Computed values

When the (100) surface of iridium vanadium oxide IrV3O9 [C2/c, #15] (terminated by a half-occupied layer of Ir over O) is calculated with r²SCAN+U, the empty surface state depth below E_C is 0.12 eV and the half the trace of the surface stress tensor (tensile positive) is 0.3 N/m.